{"compound": "BaLaMg17", "space_group": "R3m", "method": "r²SCAN", "quadrupole coupling size (La) [MHz]": 2.87, "highest NQR line (La) [MHz]": 0.616}
{"compound": "lithium actinium cobalt oxide LiAc3Co2O9", "space_group": "P-3m1, no. 164", "method": "r2SCAN+U", "quadrupole coupling size (Co) [MHz]": 131, "highest NQR line (Co) [MHz]": 28.0}
{"compound": "potassium sodium nickel fluoride K3Na3NiF8", "space_group": "R-3m, no. 166", "method": "r2SCAN+U", "quadrupole coupling size (Na) [MHz]": 2.48, "highest NQR line (Na) [MHz]": 1.25, "field gradient Vzz (Ni) [×10²¹ V/m²]": 0.082, "field gradient's asymmetry (Ni)": 0.00, "quadrupole coupling size (Ni) [MHz]": 0.322, "highest NQR line (Ni) [MHz]": 0.161}
{"compound": "Bi2NiSbO8", "space_group": "Cmmm", "method": "r2SCAN+U", "quadrupole coupling size (Ni) [MHz]": 23.9, "highest NQR line (Ni) [MHz]": 12.2, "field gradient Vzz (Sb) [×10²¹ V/m²]": -7.74, "field gradient's asymmetry (Sb)": 0.35, "quadrupole coupling size (Sb) [MHz]": 102, "highest NQR line (Sb) [MHz]": 29.8}
{"compound": "C24H34CoN2O10", "space_group": "P-1, no. 2", "method": "r2SCAN+rVV10", "quadrupole coupling size (Co) [MHz]": 123, "highest NQR line (Co) [MHz]": 25.0}
{"compound": "intermetallic Ta2CrAl3", "space_group": "R-3m, no. 166", "method": "r²SCAN", "quadrupole coupling size (Cr) [MHz]": 3.18, "highest NQR line (Cr) [MHz]": 1.72, "field gradient Vzz (Al) [×10²¹ V/m²]": -2.04, "field gradient's asymmetry (Al)": 0.12, "quadrupole coupling size (Al) [MHz]": 7.22, "highest NQR line (Al) [MHz]": 2.16}
{"compound": "intermetallic LaAu2GaAl", "space_group": "P4/nmm, no. 129", "method": "r²SCAN", "quadrupole coupling size (Ga) [MHz]": 17.1, "highest NQR line (Ga) [MHz]": 8.55, "field gradient Vzz (Al) [×10²¹ V/m²]": -0.18, "field gradient's asymmetry (Al)": 0.00, "quadrupole coupling size (Al) [MHz]": 0.623, "highest NQR line (Al) [MHz]": 0.187}
{"compound": "intermetallic MgPd2Zn", "space_group": "P4/mmm, no. 123", "method": "r²SCAN", "quadrupole coupling size (Pd) [MHz]": 81.5, "highest NQR line (Pd) [MHz]": 22.3, "field gradient Vzz (Zn) [×10²¹ V/m²]": -1.34, "field gradient's asymmetry (Zn)": 0.00, "quadrupole coupling size (Zn) [MHz]": 3.96, "highest NQR line (Zn) [MHz]": 1.19}
{"compound": "barium copper germanide BaCu6Ge2", "space_group": "P4/mmm, no. 123", "method": "r²SCAN", "quadrupole coupling size (Ge) [MHz]": 11.4, "highest NQR line (Ge) [MHz]": 1.91}
{"compound": "ClH4NO", "space_group": "P2_1/c, no. 14", "method": "r2SCAN+rVV10", "quadrupole coupling size (Cl) [MHz]": 3.37, "highest NQR line (Cl) [MHz]": 1.93, "field gradient Vzz (O) [×10²¹ V/m²]": 25.7, "field gradient's asymmetry (O)": 0.80, "quadrupole coupling size (O) [MHz]": 15.9, "highest NQR line (O) [MHz]": 4.36}
{"compound": "CsSrHgI5", "space_group": "C2/c", "method": "r2SCAN+rVV10", "quadrupole coupling size (Sr) [MHz]": 36.7, "highest NQR line (Sr) [MHz]": 6.10}
{"compound": "HfZrRh6", "space_group": "P4/mmm", "method": "r²SCAN", "quadrupole coupling size (Zr) [MHz]": 2.38, "highest NQR line (Zr) [MHz]": 0.713}
{"compound": "intermetallic Ba2ZnIn3Al4", "space_group": "P-4m2, no. 115", "method": "r²SCAN", "quadrupole coupling size (Zn) [MHz]": 12.9, "highest NQR line (Zn) [MHz]": 3.86}
{"compound": "intermetallic BaCu2Zn", "space_group": "Pmmn, no. 59", "method": "r²SCAN", "quadrupole coupling size (Cu) [MHz]": 36.2, "highest NQR line (Cu) [MHz]": 18.1, "field gradient Vzz (Zn) [×10²¹ V/m²]": 7.43, "field gradient's asymmetry (Zn)": 0.22, "quadrupole coupling size (Zn) [MHz]": 21.9, "highest NQR line (Zn) [MHz]": 6.51}
{"compound": "intermetallic Au3ZnGa2", "space_group": "Pmmn, no. 59", "method": "r²SCAN", "quadrupole coupling size (Ga) [MHz]": 34.0, "highest NQR line (Ga) [MHz]": 17.0}
{"compound": "intermetallic Mg2MnPd8", "space_group": "C2/m, no. 12", "method": "r²SCAN", "quadrupole coupling size (Mn) [MHz]": 4.11, "highest NQR line (Mn) [MHz]": 1.19}
{"compound": "HgZnNi2F8", "space_group": "Cmmm", "method": "r2SCAN+U", "quadrupole coupling size (Ni) [MHz]": 10.7, "highest NQR line (Ni) [MHz]": 5.35}
{"compound": "Y2GaAl", "space_group": "P21/m", "method": "r²SCAN", "quadrupole coupling size (Al) [MHz]": 3.96, "highest NQR line (Al) [MHz]": 1.13}
{"compound": "potassium scandium uranium oxide K2ScU3O11", "space_group": "C2/c, no. 15", "method": "r2SCAN+U", "quadrupole coupling size (Sc) [MHz]": 18.8, "highest NQR line (Sc) [MHz]": 3.98}
{"compound": "strontium nickel oxide Sr4NiO6", "space_group": "R-3c, no. 167", "method": "r2SCAN+U", "quadrupole coupling size (O) [MHz]": 8.01, "highest NQR line (O) [MHz]": 2.39}
{"compound": "rubidium potassium zinc antimonide RbKZn2Sb2", "space_group": "P-3m1, no. 164", "method": "r2SCAN+rVV10", "quadrupole coupling size (K) [MHz]": 0.924, "highest NQR line (K) [MHz]": 0.462, "field gradient Vzz (Zn) [×10²¹ V/m²]": 11.2, "field gradient's asymmetry (Zn)": 0.00, "quadrupole coupling size (Zn) [MHz]": 33.2, "highest NQR line (Zn) [MHz]": 9.95}
{"compound": "intermetallic Sr2CaAl9", "space_group": "R-3m, no. 166", "method": "r²SCAN", "quadrupole coupling size (Ca) [MHz]": 0.855, "highest NQR line (Ca) [MHz]": 0.183}
{"compound": "calcium iridium boride Ca2Ir2B", "space_group": "Immm, no. 71", "method": "r²SCAN", "quadrupole coupling size (B) [MHz]": 2.05, "highest NQR line (B) [MHz]": 1.03}
{"compound": "intermetallic CaLaAu3", "space_group": "Cmcm, no. 63", "method": "r²SCAN", "quadrupole coupling size (La) [MHz]": 18.2, "highest NQR line (La) [MHz]": 3.76}
{"compound": "Sr2PdCuIn4", "space_group": "Amm2", "method": "r²SCAN", "quadrupole coupling size (Cu) [MHz]": 8.37, "highest NQR line (Cu) [MHz]": 4.44}
{"compound": "As2HLi2Mn2", "space_group": "I4/mmm, no. 139", "method": "r²SCAN", "quadrupole coupling size (Mn) [MHz]": 27.7, "highest NQR line (Mn) [MHz]": 8.29, "field gradient Vzz (As) [×10²¹ V/m²]": -5.95, "field gradient's asymmetry (As)": 0.00, "quadrupole coupling size (As) [MHz]": 44.7, "highest NQR line (As) [MHz]": 22.4}
{"compound": "silver zinc gallium sulfide Ag2ZnGaS4", "space_group": "I-4, no. 82", "method": "r²SCAN", "quadrupole coupling size (Ga) [MHz]": 0.686, "highest NQR line (Ga) [MHz]": 0.343, "field gradient Vzz (S) [×10²¹ V/m²]": 5.23, "field gradient's asymmetry (S)": 0.22, "quadrupole coupling size (S) [MHz]": 8.77, "highest NQR line (S) [MHz]": 4.42}
{"compound": "TiPd", "space_group": "P4/mmm", "method": "r²SCAN", "quadrupole coupling size (Pd) [MHz]": 0.955, "highest NQR line (Pd) [MHz]": 0.287}
{"compound": "intermetallic MoPt6Cu", "space_group": "P4/mmm, no. 123", "method": "r²SCAN", "quadrupole coupling size (Cu) [MHz]": 3.06, "highest NQR line (Cu) [MHz]": 1.53}
{"compound": "LaPd2Ag", "space_group": "Pmmn", "method": "r²SCAN", "quadrupole coupling size (Pd) [MHz]": 116, "highest NQR line (Pd) [MHz]": 34.0, "field gradient Vzz (Ag) [×10²¹ V/m²]": -8.71, "field gradient's asymmetry (Ag)": 0.32}
{"compound": "lithium cobalt manganese oxide Li3CoMnO5", "space_group": "C2/m, no. 12", "method": "r2SCAN+U", "quadrupole coupling size (Mn) [MHz]": 28.2, "highest NQR line (Mn) [MHz]": 8.18}
{"compound": "Cs3Rb4NaCl8", "space_group": "R-3m", "method": "r2SCAN+rVV10", "quadrupole coupling size (Na) [MHz]": 0.336, "highest NQR line (Na) [MHz]": 0.168}